bcc Ba: theory against experiment

Heat capacity at 300 K
- calculated, PET-OMAD-S (machine-learned potential): 25.69 J/(K mol Ba)
- calculated, PBEsol: 26.02 J/(K mol Ba)
- calculated, LDA: 25.84 J/(K mol Ba)
- calculated, r2SCAN: 26.09 J/(K mol Ba)
- calculated, PBE: 26.22 J/(K mol Ba)
- expt.: 28.07 J/(mol K) (heat capacity, bcc, 298 K)
- expt.: 28.1 J/(mol K) (heat capacity, 298 K)

Lattice constant a
- calculated, PBEsol: 4.881 Å
- calculated, B3LYP: 5.154 Å
- calculated, r2SCAN+rVV10: 5.006 Å
- calculated, PBE: 5.019 Å
- calculated, HSEsol: 5.014 Å
- calculated, HSE06: 5.118 Å
- calculated, PBE0: 5.121 Å
- calculated, revPBE: 5.118 Å
- calculated, BEEF-vdW: 4.998 Å
- calculated, r2SCAN: 5.067 Å
- calculated, AM05: 4.961 Å
- calculated, SCAN: 5.055 Å
- calculated, optB86b-vdW: 4.893 Å
- calculated, LDA: 4.757 Å
- expt.: 5.025 Å (cI2)
- expt.: 5.02 Å (bcc, 298 K)
- expt.: 5.03 Å (bcc)

Resistivity at 300 K
- calculated, r2SCAN: 24.8 μΩ cm
- calculated, PBEsol: 30.29 μΩ cm
- expt.: 34 μΩ cm (298 K)